Simulation summary

Ba3OsO7 (P4/mbm) by r2SCAN → nearest neighbours (Os–O) 1.85 Å, nearest neighbours (Ba–O) 2.68 Å